BeP$_2$ in C2/c, #15 by r²SCAN+rVV10 → density 2.50 g cm⁻³, ΔE vs. competing phases -214 meV per atom, energy of cohesion 4.07 eV per atom [experimental value: BeP2 (phase not stated): density 2.49 g/cm³]
MgHg$_2$S$_3$ in Cmc2$_1$, #36, Hg-on-S antisite (HgS), Wyckoff position 8b at (0.16, 0.33, 0.88), most favourable chemical potential limit for the defect by r²SCAN+rVV10 with HSE06 band edges (remark: further charges may be stable) → defect formation energy at the valence band maximum (q = +2) -0.93 eV, defect formation energy at the valence band maximum (q = 0) 2.13 eV, defect formation energy at the valence band maximum (q = -1) 4.25 eV, defect formation energy at the valence band maximum (q = -2) 6.07 eV
HoCuAl in P$\bar{6}$2m, #189 by r²SCAN → minimum copper–aluminum bond distance d$_{min}$ 2.57 angstrom, minimum holmium–copper bond distance d$_{min}$ 2.89 angstrom
Y$_4$SnTe$_4$ in C2/m, #12, conduction-band electrons by HSE06+SOC → Seebeck coefficient S at room temperature and doping concentration 1e+18 cm⁻³ -38 μV/K, Seebeck coefficient S at room temperature and doping concentration 1e+19 cm⁻³ -39 μV/K, Seebeck coefficient S at room temperature and doping concentration 1e+20 cm⁻³ -43 μV/K, Seebeck coefficient S at room temperature and doping concentration 1e+21 cm⁻³ -23 μV/K
HgBeSe$_2$ in I$\bar{4}$2d, #122, 300 K by r²SCAN → a-axis phonon thermal conductivity κ$_{ph}$ 1.5 W m⁻¹ K⁻¹, lattice thermal conductivity κ$_l$ in the b direction 1.5 W m⁻¹ K⁻¹, lattice thermal conductivity along [001] 1.4 W m⁻¹ K⁻¹
GePTeSe glass (atomic ratio Ge:P:Te:Se = 10:5:7:78) by r²SCAN+rVV10 (remark: a learned potential made the glass) → density 4.30 g cm⁻³
RbCuMnSe$_2$ in I$\bar{4}$m2, #119 by r²SCAN → minimum copper–selenium bond distance d$_{min}$ 2.52 angstrom, minimum manganese–selenium bond distance d$_{min}$ 2.52 angstrom, minimum rubidium–selenium bond distance d$_{min}$ 3.58 angstrom
glassy FeCoB (atomic ratio Fe:Co:B = 51:23:26) by r²SCAN (remark: a learned potential made the glass) → harmonic c$_V$ at 500 K 0.516 J/g·K, harmonic c$_V$ at 600 K 0.527 J/g·K
MoRuGe in P$\bar{6}$m2, #187 by LDA → N(E) within ~0.2 eV of E$_F$ 0.340 states/eV per atom, mean Fermi speed 5.561 10⁵ m/s
CrAl$_7$ in Fm$\bar{3}$m, #225 by r²SCAN → R(450 nm) 71 %, R(550 nm) 77 %, R(633 nm) 75 %, R(650 nm) 74 %
stannite Cu$_2$CdGeSe$_4$, 300 K by r²SCAN → cubic force at classical thermal amplitudes (% of harmonic) 22, percent of heat-carrying phonon scattering due to four-phonon processes 19, percent of lattice heat conduction due to interband phonon tunneling 3
CaNbN2 in R-3m by r²SCAN → free-carrier plasma frequency 4.99 eV, r.m.s. Fermi speed 5.39 ×10⁵ m/s, ρλ 11.2 ×10⁻¹⁶ Ω m², lowest plasma frequency ω$_p$ 3.66 eV, ω$_p$,max 5.54 eV, ρλ product along the best axis 9.21 ×10⁻¹⁶ Ω m²
K$_2$BaPaTe$_4$ in P2/m, #10 by r²SCAN+rVV10 shifted to the HSE06 gap → n(0) 2.26, high-frequency dielectric constant 5.12, index of refraction at 589 nm 2.42, long-wavelength birefringence 0.143, birefringence at a wavelength of 589 nm 0.191, lowest photon energy with direct absorption coefficient α$_{dir}$ ≥ 1 μm⁻¹ 3.08 eV
Ti$_3$Nb$_3$Sb$_2$ in Pmm2, #25 by r²SCAN → shortest Nb–Nb distance 2.57 angstrom, minimum titanium–niobium bond distance d$_{min}$ 2.59 angstrom, shortest Ti–Ti distance 2.62 angstrom, minimum titanium–antimony bond distance d$_{min}$ 2.92 angstrom
TaNb2MoC2 in P3m1, B substituting for C (next to 6 Nb), 1 in 8 by r²SCAN → ΔE$_{sub}$ 0.61 eV
C24H24Cl6Cu2N4O8 in P-1, (010) surface, ending in H (out of CH2) over H (out of CH), C (out of CH2), H (out of CH), Cl (out of HCl), CO (out of C3OH), half a plane of H, Cl (out of N2Cl) and C, from the bulk band edges by HSE → surface electron affinity χ 3.29 eV
amorphous SiO$_2$–HfO$_2$ dielectric stack incorporating a layer of Sc–Nb–O with cation fractions of 75% Sc and 25% Nb by r²SCAN (remark: a learned potential made the glass) → threshold voltage shift -0.209 V, extra thickness 2.43 angstrom, formation energy per cation from the crystalline oxide 0.171 eV
CdPbF$_6$ in R$\bar{3}$, #148 by HSE (remark: doubtful: it relaxed to a cell whose proportions differ from the given one's by over 8%; without LO-TO splitting) → top zone-centre optical mode 572 cm-1
LiMg2ScS4 in P2/m by r²SCAN shifted to the HSE06 gap → computed absorption threshold measured from the band-gap energy 0.48 eV, lowest photon energy with direct absorption coefficient α$_{dir}$ ≥ 10 μm⁻¹ 3.90 eV, α at 589 nm (direct transitions only) 0.00 per μm, ideal solar cell efficiency for a 0.5 μm thick absorber with direct absorption only 7.3 %
Tl$_3$Bi(PO$_4$)$_2$ in P$\bar{3}$m1, #164 by HSE → computed direct band gap 4.68 eV, computed E$_g$ (with SOC) 4.18 eV, computed smallest direct gap including spin–orbit coupling (SOC) 4.32 eV
AgCNH2S2 in I-42d by r²SCAN → powder SHG coefficient 9.54 pm/V, max. d$_{SHG}$ (all polarizations parallel) 13.0 pm/V, Miller δ 0.146 pm/V
Ca$_2$In$_3$Si$_2$ in C2/m, #12 by r²SCAN → unscreened Drude plasma energy 4.80 eV, minimum principal-axis bare plasma energy ħω_p,min 4.04 eV, lowest volume plasmon energy E$_p$ 12.67 eV, −ε$_1$/ε$_2$ at 633 nm 0.27, solar absorptance α$_s$ (opaque) 35 %, T$_{vis}$ of a 10 nm film 20 %
C10H8Cl2N2O2 in Cc by r²SCAN+rVV10 → electron m* at 16° relative to [10$\bar{1}$] 1.8 m_0, effective mass of electrons along the crystallographic b axis 4.5 m_0, electron m* at 16° relative to [101] 5.2 m_0
NiPdAs in P$\bar{6}$2m, #189 by r²SCAN → number of 4p electrons per arsenic atom in filled states 3.7, As 4p-band center vs. E$_F$ (occupied states) -5.20 eV